DFT results

Within Boltzmann equation in PET-MAD, on a structure that the potential relaxed and DFT didn't, CuPd3O4 [Cmmm] (temperature: 300) is found to have a mean lattice thermal conductivity at 300 K by the Boltzmann equation in a learned potential of 45.35 W/(m K), a lattice thermal conductivity in its best direction at 300 K by the Boltzmann equation in a learned potential of 54.47 W/(m K), a lattice thermal conductivity in its worst direction at 300 K by the Boltzmann equation in a learned potential of 36.34 W/(m K), a ratio of the best direction's lattice thermal conductivity to the worst's at 300 K by the Boltzmann equation in a learned potential of 1.50, a mean lattice thermal conductivity with one isotope of each element at 300 K by the Boltzmann equation in a learned potential of 48.99 W/(m K) and a mean width of the phonons, as a share of their frequency, at 300 K by the Boltzmann equation in a learned potential of 0.60 %.
Within Boltzmann equation in PET-MAD, on a structure that the potential relaxed and DFT didn't, Li2MgSiS4 [I-42m] (temperature: 300) is found to have a mean lattice thermal conductivity at 300 K by the Boltzmann equation in a learned potential of 14.35 W/(m K), a lattice thermal conductivity in its best direction at 300 K by the Boltzmann equation in a learned potential of 16.38 W/(m K), a lattice thermal conductivity in its worst direction at 300 K by the Boltzmann equation in a learned potential of 10.29 W/(m K), a ratio of the best direction's lattice thermal conductivity to the worst's at 300 K by the Boltzmann equation in a learned potential of 1.59, a mean lattice thermal conductivity with one isotope of each element at 300 K by the Boltzmann equation in a learned potential of 14.68 W/(m K) and a mean width of the phonons, as a share of their frequency, at 300 K by the Boltzmann equation in a learned potential of 0.81 %.
Within Boltzmann equation in PET-MAD, on a structure that the potential relaxed and DFT didn't, Li2BaBe4P4 [I4/mmm] (temperature: 300) is found to have a mean lattice thermal conductivity at 300 K by the Boltzmann equation in a learned potential of 4.10 W/(m K), a mean lattice thermal conductivity with one isotope of each element at 300 K by the Boltzmann equation in a learned potential of 4.15 W/(m K), a mean width of the phonons, as a share of their frequency, at 300 K by the Boltzmann equation in a learned potential of 3.36 %, a share of the lattice thermal conductivity that is tunnelling between modes at 300 K by the Boltzmann equation in a learned potential of 6.56 %, a share of the heat-carrying phonons' scattering that is by four-phonon collisions at 300 K by the Boltzmann equation in a learned potential of 12.9 % and a free path beyond which half of the heat is carried at 300 K by the Boltzmann equation in a learned potential of 8.0 nm.
Sc2NiCuSnSb [Pmm2] (temperature: 300) was studied in Boltzmann equation in PET-MAD, on a structure that the potential relaxed and DFT didn't, where its mean lattice thermal conductivity at 300 K by the Boltzmann equation in a learned potential equals 7.67 W/(m K), its lattice thermal conductivity in its best direction at 300 K by the Boltzmann equation in a learned potential equals 8.07 W/(m K), its lattice thermal conductivity in its worst direction at 300 K by the Boltzmann equation in a learned potential equals 7.33 W/(m K), its ratio of the best direction's lattice thermal conductivity to the worst's at 300 K by the Boltzmann equation in a learned potential equals 1.10, its mean lattice thermal conductivity with one isotope of each element at 300 K by the Boltzmann equation in a learned potential equals 7.85 W/(m K) and its mean width of the phonons, as a share of their frequency, at 300 K by the Boltzmann equation in a learned potential equals 0.82 %.
ordered NaTa0.5Nb0.5O2 [P-6m2] (temperature: 300) was studied in Boltzmann equation in PET-MAD, on a structure that the potential relaxed and DFT didn't, where its mean lattice thermal conductivity at 300 K by the Boltzmann equation in a learned potential equals 32.10 W/(m K), its lattice thermal conductivity in its best direction at 300 K by the Boltzmann equation in a learned potential equals 45.20 W/(m K), its lattice thermal conductivity in its worst direction at 300 K by the Boltzmann equation in a learned potential equals 5.90 W/(m K), its ratio of the best direction's lattice thermal conductivity to the worst's at 300 K by the Boltzmann equation in a learned potential equals 7.67, its mean lattice thermal conductivity with one isotope of each element at 300 K by the Boltzmann equation in a learned potential equals 32.11 W/(m K) and its mean width of the phonons, as a share of their frequency, at 300 K by the Boltzmann equation in a learned potential equals 0.97 %.
Cu6Sc3In2AlO12 [P-31m] (temperature: 300, grain: 50) was studied in Boltzmann equation in PET-MAD, on a structure that the potential relaxed and DFT didn't, where its mean lattice thermal conductivity at 300 K by the Boltzmann equation in a learned potential equals 13.86 W/(m K), its lattice thermal conductivity in its best direction at 300 K by the Boltzmann equation in a learned potential equals 14.45 W/(m K), its lattice thermal conductivity in its worst direction at 300 K by the Boltzmann equation in a learned potential equals 12.67 W/(m K), its ratio of the best direction's lattice thermal conductivity to the worst's at 300 K by the Boltzmann equation in a learned potential equals 1.14, its mean lattice thermal conductivity with one isotope of each element at 300 K by the Boltzmann equation in a learned potential equals 14.13 W/(m K) and its mean width of the phonons, as a share of their frequency, at 300 K by the Boltzmann equation in a learned potential equals 1.39 %.
cadmium indium sulfide [Fd-3m] (temperature: 300) was studied in Boltzmann equation in PET-MAD, on a structure that the potential relaxed and DFT didn't, where its mean lattice thermal conductivity at 300 K by the Boltzmann equation in a learned potential equals 4.65 W/(m K), its lattice thermal conductivity in its best direction at 300 K by the Boltzmann equation in a learned potential equals 4.65 W/(m K), its lattice thermal conductivity in its worst direction at 300 K by the Boltzmann equation in a learned potential equals 4.65 W/(m K), its ratio of the best direction's lattice thermal conductivity to the worst's at 300 K by the Boltzmann equation in a learned potential equals 1.00, its mean lattice thermal conductivity with one isotope of each element at 300 K by the Boltzmann equation in a learned potential equals 4.67 W/(m K) and its mean width of the phonons, as a share of their frequency, at 300 K by the Boltzmann equation in a learned potential equals 2.43 %.
LiAgLu2Mg8S12 [P1] (temperature: 300) was studied in Boltzmann equation in PET-MAD, on a structure that the potential relaxed and DFT didn't, where its mean lattice thermal conductivity at 300 K by the Boltzmann equation in a learned potential equals 1.29 W/(m K), its lattice thermal conductivity in its best direction at 300 K by the Boltzmann equation in a learned potential equals 1.48 W/(m K), its lattice thermal conductivity in its worst direction at 300 K by the Boltzmann equation in a learned potential equals 1.09 W/(m K), its ratio of the best direction's lattice thermal conductivity to the worst's at 300 K by the Boltzmann equation in a learned potential equals 1.36, its mean lattice thermal conductivity with one isotope of each element at 300 K by the Boltzmann equation in a learned potential equals 1.30 W/(m K) and its mean width of the phonons, as a share of their frequency, at 300 K by the Boltzmann equation in a learned potential equals 3.70 %.
Within Boltzmann equation in PET-MAD, on a structure that the potential relaxed and DFT didn't, Zn2GeO4 [Fd-3m] (temperature: 300) is found to have a mean lattice thermal conductivity at 300 K by the Boltzmann equation in a learned potential of 11.49 W/(m K), a lattice thermal conductivity in its best direction at 300 K by the Boltzmann equation in a learned potential of 11.49 W/(m K), a lattice thermal conductivity in its worst direction at 300 K by the Boltzmann equation in a learned potential of 11.49 W/(m K), a ratio of the best direction's lattice thermal conductivity to the worst's at 300 K by the Boltzmann equation in a learned potential of 1.00, a mean lattice thermal conductivity with one isotope of each element at 300 K by the Boltzmann equation in a learned potential of 11.76 W/(m K) and a mean width of the phonons, as a share of their frequency, at 300 K by the Boltzmann equation in a learned potential of 2.62 %.
Within Boltzmann equation in PET-MAD, on a structure that the potential relaxed and DFT didn't, copper aluminum telluride [I-42d] (temperature: 300) is found to have a mean lattice thermal conductivity at 300 K by the Boltzmann equation in a learned potential of 10.58 W/(m K), a lattice thermal conductivity in its best direction at 300 K by the Boltzmann equation in a learned potential of 10.74 W/(m K), a lattice thermal conductivity in its worst direction at 300 K by the Boltzmann equation in a learned potential of 10.27 W/(m K), a ratio of the best direction's lattice thermal conductivity to the worst's at 300 K by the Boltzmann equation in a learned potential of 1.05, a mean lattice thermal conductivity with one isotope of each element at 300 K by the Boltzmann equation in a learned potential of 10.82 W/(m K) and a mean width of the phonons, as a share of their frequency, at 300 K by the Boltzmann equation in a learned potential of 1.01 %. In the lab, it shows a thermal conductivity of 0.0325 W/(cm K) (chalcopyrite).
LuCuO3 [Pnma] (temperature: 300) was studied in Boltzmann equation in PET-MAD, on a structure that the potential relaxed and DFT didn't, where its mean lattice thermal conductivity at 300 K by the Boltzmann equation in a learned potential equals 8.10 W/(m K), its lattice thermal conductivity in its best direction at 300 K by the Boltzmann equation in a learned potential equals 10.04 W/(m K), its lattice thermal conductivity in its worst direction at 300 K by the Boltzmann equation in a learned potential equals 4.92 W/(m K), its ratio of the best direction's lattice thermal conductivity to the worst's at 300 K by the Boltzmann equation in a learned potential equals 2.04, its mean lattice thermal conductivity with one isotope of each element at 300 K by the Boltzmann equation in a learned potential equals 8.16 W/(m K) and its mean width of the phonons, as a share of their frequency, at 300 K by the Boltzmann equation in a learned potential equals 1.17 %.
CdGa2SnP4 [I-42m] (temperature: 300) was studied in Boltzmann equation in PET-MAD, on a structure that the potential relaxed and DFT didn't, where its mean lattice thermal conductivity at 300 K by the Boltzmann equation in a learned potential equals 23.27 W/(m K), its lattice thermal conductivity in its best direction at 300 K by the Boltzmann equation in a learned potential equals 24.49 W/(m K), its lattice thermal conductivity in its worst direction at 300 K by the Boltzmann equation in a learned potential equals 20.82 W/(m K), its ratio of the best direction's lattice thermal conductivity to the worst's at 300 K by the Boltzmann equation in a learned potential equals 1.18, its mean lattice thermal conductivity with one isotope of each element at 300 K by the Boltzmann equation in a learned potential equals 25.23 W/(m K) and its mean width of the phonons, as a share of their frequency, at 300 K by the Boltzmann equation in a learned potential equals 0.40 %.